DFT results

Ag$_{2}$MnO$_{4}$Cl (P4/nmm) by r²SCAN+rVV10 → heat of formation -0.92 eV/atom
Li$_{2}$NiGa (F$\bar{4}$3m) by r²SCAN → heat of formation -0.26 eV/atom